Computed values

At the PBE+D3(BJ) level, BiCdO₂Cl (space group No. 11) shows a unit cell volume of 191.1 Å³ and a number of atoms in the cell of 10.

According to r²SCAN, Ni₄Mo (space group No. 166) has a unit cell volume (hexagonal axes, Z = 3) of 176.3 Å³.

At the PBEsol+SOC level, Na2SnAs2 (space group P-3m1) shows a unit cell volume (Z = 1) of 120.3 Å³.

At the r²SCAN level, Li₄Ge₂S₅O (space group No. 8) shows a unit cell volume (Z = 2) of 434.4 Å³.

According to revPBE, Pb₂SSe (space group No. 25) has a unit cell volume of 120.3 Å³ and a number of formula units Z of 1.

At the GGA-PBE level, calcium hydride (space group No. 225) shows a unit cell volume of 160.0 Å³, a number of atoms in the cell of 12 and a volume per atom of 13.33 Å³.

According to MACE-MPA-0 (machine-learned potential), Pt₈IrCo₃ (space group No. 12) has a unit cell volume (24 atoms) of 349.5 Å³.

At the r²SCAN level, SnTi₃H₂ (space group No. 131) shows a unit cell volume (Z = 2) of 151.8 Å³ and a volume per atom of 12.65 Å³.

At the SCAN+rVV10 level, C₁₂H₁₆Cl₂AuN₄O₈ (space group No. 2) shows a unit cell volume (Z = 1) of 406.8 Å³ and a volume per atom of 9.460 Å³.

At the HSE level, Al₂Ag₂TeSe₃ (space group No. 5) shows a unit cell volume of 419.8 Å³ and a number of formula units Z of 2.

At the GGA-PBE level, Li2TaNbO6 (space group R-3) shows a unit cell volume (hexagonal axes) of 327.9 Å³ and a number of formula units Z of 3.

According to r²SCAN, NbTa₄GeB₂ (space group No. 140) has a unit cell volume (Z = 4) of 454.1 Å³.